First-principles data

We ran r2SCAN + spin-orbit coupling on electrons in BaSn(PO4)2 in C2/m and found that its Seebeck coefficient at 600 K (doping 1e+18 per cm³) is -534 μV/K, its Seebeck coefficient at 600 K (doping 1e+19 per cm³) is -337 μV/K, its Seebeck coefficient at 600 K (doping 1e+20 per cm³) is -157 μV/K and its Seebeck coefficient at 600 K (doping 1e+21 per cm³) is -55 μV/K. We ran r2SCAN + spin-orbit coupling on holes in Ca2PO3N in Pnma and found that its Seebeck coefficient at 600 K (doping 1e+18 per cm³) is 681 μV/K, its Seebeck coefficient at 600 K (doping 1e+19 per cm³) is 483 μV/K, its Seebeck coefficient at 600 K (doping 1e+20 per cm³) is 288 μV/K and its Seebeck coefficient at 600 K (doping 1e+21 per cm³) is 119 μV/K. When electron carriers in alpha-Sr2P2O7 is calculated with r2SCAN + spin-orbit coupling, the Seebeck coefficient at 600 K (doping 1e+18 per cm³) is -500 μV/K, the Seebeck coefficient at 600 K (doping 1e+19 per cm³) is -304 μV/K and the Seebeck coefficient at 600 K (doping 1e+20 per cm³) is -129 μV/K. When holes in CoAuS2 in R-3m is calculated with HSE06 + spin-orbit coupling, the Seebeck coefficient at 600 K (doping 1e+18 per cm³) is 535 μV/K, the Seebeck coefficient at 600 K (doping 1e+19 per cm³) is 340 μV/K, the Seebeck coefficient at 600 K (doping 1e+20 per cm³) is 172 μV/K and the Seebeck coefficient at 600 K (doping 1e+21 per cm³) is 70 μV/K. We ran HSE06 + spin-orbit coupling on p-type carriers in BaGa2GeSe6 in P1 and found that its Seebeck coefficient at 600 K (doping 1e+18 per cm³) is 671 μV/K, its Seebeck coefficient at 600 K (doping 1e+19 per cm³) is 474 μV/K, its Seebeck coefficient at 600 K (doping 1e+20 per cm³) is 288 μV/K and its Seebeck coefficient at 600 K (doping 1e+21 per cm³) is 137 μV/K. We ran r2SCAN + spin-orbit coupling on p-type carriers in BaMg2Si2 in I4/mmm (remark: The undoped crystal's own electrons and holes change the coefficient by 10 μV/K or more up to 10²¹ per cm³ at 300 K, up to 10²¹ at 600 K and up to 10²¹ at 900 K, and the second set's often at heavier doping and lower temperature too. Those values, of which some even have their sign reversed, hang on the overlap, and on giving electrons and holes the same relaxation time. r2SCAN can close a real gap. HSE06 gives these bands no gap) and found that its Seebeck coefficient at 600 K (doping 1e+18 per cm³) is -1 μV/K, its Seebeck coefficient at 600 K (doping 1e+19 per cm³) is -1 μV/K, its Seebeck coefficient at 600 K (doping 1e+20 per cm³) is 3 μV/K and its Seebeck coefficient at 600 K (doping 1e+21 per cm³) is 22 μV/K. When electron carriers in rhombohedral double perovskite Ba2BiTaO6 is calculated with HSE06 + spin-orbit coupling, the Seebeck coefficient at 600 K (doping 1e+18 per cm³) is -621 μV/K, the Seebeck coefficient at 600 K (doping 1e+19 per cm³) is -424 μV/K, the Seebeck coefficient at 600 K (doping 1e+20 per cm³) is -236 μV/K and the Seebeck coefficient at 600 K (doping 1e+21 per cm³) is -95 μV/K. When electron carriers in Cd3ZnS4 in P-43m is calculated with r2SCAN + spin-orbit coupling, the Seebeck coefficient at 600 K (doping 1e+18 per cm³) is -357 μV/K, the Seebeck coefficient at 600 K (doping 1e+19 per cm³) is -173 μV/K and the Seebeck coefficient at 600 K (doping 1e+20 per cm³) is -55 μV/K. When electron carriers in α-SrUO4 is calculated with HSE06 + spin-orbit coupling (remark: The electrons are so heavy that they may hop rather than move in bands, which the calculation assumes), the Seebeck coefficient at 600 K (doping 1e+18 per cm³) is -856 μV/K, the Seebeck coefficient at 600 K (doping 1e+19 per cm³) is -658 μV/K, the Seebeck coefficient at 600 K (doping 1e+20 per cm³) is -459 μV/K and the Seebeck coefficient at 600 K (doping 1e+21 per cm³) is -260 μV/K. We ran r2SCAN + spin-orbit coupling on electron carriers in hexagonal antiperovskite Ba3SbN (remark: The undoped crystal's own electrons and holes change the coefficient by 10 μV/K or more up to 10¹⁸ per cm³ at 900 K, and the second set's often at heavier doping and lower temperature too. Those values hang on the gap, and on giving electrons and holes the same relaxation time. r2SCAN usually makes a gap too narrow. HSE06 gives these bands a gap of 1.30 eV) and found that its Seebeck coefficient at 600 K (doping 1e+18 per cm³) is -554 μV/K, its Seebeck coefficient at 600 K (doping 1e+19 per cm³) is -358 μV/K, its Seebeck coefficient at 600 K (doping 1e+20 per cm³) is -179 μV/K and its Seebeck coefficient at 600 K (doping 1e+21 per cm³) is -84 μV/K. We ran r2SCAN + spin-orbit coupling on holes in HoBi in Fm-3m (remark: The undoped crystal's own electrons and holes change the coefficient by 10 μV/K or more up to 10²¹ per cm³ at 300 K, up to 10²¹ at 600 K and up to 10²¹ at 900 K, and the second set's often at heavier doping and lower temperature too. Those values, of which some even have their sign reversed, hang on the overlap, and on giving electrons and holes the same relaxation time. r2SCAN can close a real gap. In the DFT code and without spin-orbit coupling, HSE06 gives these bands no gap) and found that its Seebeck coefficient at 600 K (doping 1e+18 per cm³) is -12 μV/K, its Seebeck coefficient at 600 K (doping 1e+19 per cm³) is -12 μV/K, its Seebeck coefficient at 600 K (doping 1e+20 per cm³) is -12 μV/K and its Seebeck coefficient at 600 K (doping 1e+21 per cm³) is -1 μV/K. We ran HSE06 + spin-orbit coupling on p-type carriers in Ag2CdSnS4 in Pmn2_1 and found that its Seebeck coefficient at 600 K (doping 1e+18 per cm³) is 608 μV/K, its Seebeck coefficient at 600 K (doping 1e+19 per cm³) is 411 μV/K, its Seebeck coefficient at 600 K (doping 1e+20 per cm³) is 227 μV/K and its Seebeck coefficient at 600 K (doping 1e+21 per cm³) is 111 μV/K. When electron carriers in BiTeSe3 in P2_1/m is calculated with HSE06 + spin-orbit coupling, the Seebeck coefficient at 600 K (doping 1e+18 per cm³) is -1 μV/K, the Seebeck coefficient at 600 K (doping 1e+19 per cm³) is -1 μV/K, the Seebeck coefficient at 600 K (doping 1e+20 per cm³) is -1 μV/K and the Seebeck coefficient at 600 K (doping 1e+21 per cm³) is -4 μV/K. We ran HSE06 + spin-orbit coupling on p-type carriers in LaGaF6 in Fm-3m (remark: The holes are so heavy that they may hop rather than move in bands, which the calculation assumes) and found that its Seebeck coefficient at 600 K (doping 1e+18 per cm³) is 912 μV/K, its Seebeck coefficient at 600 K (doping 1e+19 per cm³) is 714 μV/K, its Seebeck coefficient at 600 K (doping 1e+20 per cm³) is 516 μV/K and its Seebeck coefficient at 600 K (doping 1e+21 per cm³) is 318 μV/K. We ran r2SCAN + spin-orbit coupling on electron carriers in Mg2V2O7 in C2/c and found that its Seebeck coefficient at 600 K (doping 1e+18 per cm³) is -784 μV/K, its Seebeck coefficient at 600 K (doping 1e+19 per cm³) is -586 μV/K, its Seebeck coefficient at 600 K (doping 1e+20 per cm³) is -387 μV/K and its Seebeck coefficient at 600 K (doping 1e+21 per cm³) is -189 μV/K. When electron carriers in Ba(AsF6)2 in P1 is calculated with r2SCAN + spin-orbit coupling, the Seebeck coefficient at 600 K (doping 1e+18 per cm³) is -578 μV/K, the Seebeck coefficient at 600 K (doping 1e+19 per cm³) is -381 μV/K, the Seebeck coefficient at 600 K (doping 1e+20 per cm³) is -192 μV/K and the Seebeck coefficient at 600 K (doping 1e+21 per cm³) is -50 μV/K.